Simulation summary

r2SCAN+rVV10 predicts that orthorhombic CsTaS3 (space group Cmc2_1) has a unit cell volume (20 atoms) of 551.6 Å³ and a volume per atom of 27.58 Å³. revPBE0 gives rhombohedral NaBiSeTe (space group R3m) a unit cell volume (hexagonal axes) of 365.4 Å³, a number of formula units Z of 3 and a volume per atom of 30.45 Å³. r2SCAN meta-GGA gives cubic ZrCu4Ag (space group F-43m) a unit-cell volume of 332.9 Å³ and a number of atoms in the cell of 24. PBEsol0+SOC gives rhombohedral Mg7Se2Te5 (space group R3m) a volume of the conventional unit cell (hexagonal axes, 42 atoms) of 1295 Å³ and a volume per atom of 30.84 Å³. MACE-MPA-0+D3(BJ) (machine-learned potential) gives monoclinic Al2Ga3NP4 (space group C2) a volume of the unit cell of 357.3 Å³ and a number of atoms in the cell of 20. rev-vdW-DF2 predicts that monoclinic SnMoSe4 (space group P2/m) has a volume of the unit cell of 140.9 Å³ and a number of formula units Z of 1. rigid-ion Morse (force field) predicts that Al4TiO8 (space group C2/m) has a unit-cell volume (26 atoms) of 255.7 Å³. PET-MAD-S 1.6 (machine-learned potential) gives Hf4WSi5 (space group R-3m) a cell volume V (hexagonal axes) of 542.2 Å³ and a number of atoms in the cell of 30. DFT (PBEsol) gives orthorhombic CoGe2 (cobalt digermanide) (space group Cmce) a unit cell volume of 336.2 Å³ and a number of atoms in the cell of 24. PET-OMat-S (machine-learned potential) predicts that trigonal AuNiPdGe (space group P3m1) has a conventional cell volume (Z = 1) of 61.72 Å³ and a volume per atom of 15.43 Å³. DFT (PBEsol) gives tetragonal AuAs (space group I4/mmm) a volume of the unit cell of 154.0 Å³ and a number of atoms in the cell of 8. r2SCAN meta-GGA gives tetragonal Li3MnN2 (space group I-42d) a cell volume (Z = 4) of 220.6 Å³. r2SCAN meta-GGA predicts that rhombohedral Ti4Ru3 (space group R-3) has a unit-cell volume (hexagonal axes) of 618.2 Å³ and a number of formula units Z of 6. r2SCAN+rVV10 gives trigonal Y2CuTe3I (space group P3m1) a volume of the conventional unit cell (Z = 1) of 222.1 Å³. DFT (PBEsol) gives monoclinic Tl2HgBr4 (space group C2/m) a cell volume V (14 atoms) of 461.1 Å³. DFT (PBEsol) gives Cu12Zn3Sn (space group P4/mmm) a cell volume V (16 atoms) of 197.1 Å³.